Computed values

Q: What does r²SCAN give for Y6Pt5Au (space group Cmmm, No. 65)?
A: The average QTAIM atomic volume of Y is 14.5 Å^3, the average QTAIM atomic volume of Pt is 28.4 Å^3 and the average QTAIM atomic volume of Au is 27.6 Å^3.

Q: What does r²SCAN give for Rb2Pb2Si2O7 (space group P-3m1, No. 164)?
A: The average QTAIM atomic volume of Rb is 24.3 Å^3, the average QTAIM atomic volume of Pb is 25.9 Å^3, the average QTAIM atomic volume of Si is 2.9 Å^3 and the average QTAIM atomic volume of O is 16.8 Å^3.

Q: What does r²SCAN give for Sr3CaPa2N6 (space group C2/m, No. 12)?
A: The average QTAIM atomic volume of Sr is 17.5 Å^3, the average QTAIM atomic volume of Ca is 12.5 Å^3, the average QTAIM atomic volume of Pa is 17.2 Å^3 and the average QTAIM atomic volume of N is 17.0 Å^3.

Q: What does r²SCAN give for YRhPtZn (space group F-43m)?
A: The average QTAIM atomic volume of Y is 12.8 Å^3, the average QTAIM atomic volume of Rh is 19.6 Å^3, the average QTAIM atomic volume of Pt is 22.7 Å^3 and the average QTAIM atomic volume of Zn is 13.0 Å^3.

Q: What does r²SCAN+U+rVV10 give for C4H6FeO6 (space group P2_12_12_1, No. 19)?
A: The average QTAIM atomic volume of Fe is 9.9 Å^3, the average QTAIM atomic volume of H is 3.9 Å^3, the average QTAIM atomic volume of C is 6.2 Å^3 and the average QTAIM atomic volume of O is 15.4 Å^3.

Q: What does r²SCAN give for La2Ni2GeP (space group P-6m2)?
A: The average QTAIM atomic volume of La is 21.5 Å^3, the average QTAIM atomic volume of Ni is 16.6 Å^3, the average QTAIM atomic volume of Ge is 22.6 Å^3 and the average QTAIM atomic volume of P is 22.3 Å^3.

Task: estimate the r²SCAN result for Ti8WSb2 (space group Immm).
Answer: average QTAIM atomic volume of Ti 13.4 Å^3, average QTAIM atomic volume of W 29.5 Å^3 and average QTAIM atomic volume of Sb 30.5 Å^3

Task: estimate the r²SCAN+U result for Li4NiPdO6 (space group C2).
Answer: average QTAIM atomic volume of Li 2.8 Å^3, average QTAIM atomic volume of Ni 6.6 Å^3, average QTAIM atomic volume of Pd 10.6 Å^3 and average QTAIM atomic volume of O 12.1 Å^3

Q: What does r²SCAN+rVV10 give for Rb2TaOCl5 (space group I4mm)?
A: The average QTAIM atomic volume of Rb is 27.4 Å^3, the average QTAIM atomic volume of Ta is 10.7 Å^3, the average QTAIM atomic volume of O is 21.0 Å^3 and the average QTAIM atomic volume of Cl is 30.0 Å^3.

Q: What does r²SCAN+U give for CoTiO3 (space group R-3)?
A: The average QTAIM atomic volume of Co is 9.2 Å^3, the average QTAIM atomic volume of Ti is 6.9 Å^3 and the average QTAIM atomic volume of O is 11.9 Å^3.

Q: What does r²SCAN give for TaAs2 (tantalum diarsenide) (space group C2/m, No. 12)?
A: The average QTAIM atomic volume of Ta is 13.8 Å^3 and the average QTAIM atomic volume of As is 20.2 Å^3.

Q: What does r²SCAN+rVV10 give for Cs2Cd2Te2S (space group C2/m, No. 12)?
A: The average QTAIM atomic volume of Cs is 39.8 Å^3, the average QTAIM atomic volume of Cd is 22.6 Å^3, the average QTAIM atomic volume of Te is 49.3 Å^3 and the average QTAIM atomic volume of S is 33.3 Å^3.